Computed values

Crystal, Symmetry, System, Method, Cleavage energy Ecl [J/m²]
monoclinic MoReS2Se2, "Cm, no. 8", "nanosheet, 1 monolayer", PBE+D3(BJ), 0.59
trigonal VS2, "P-3m1, no. 164", "nanosheet, 1 monolayer", PBE+D3(BJ), 0.64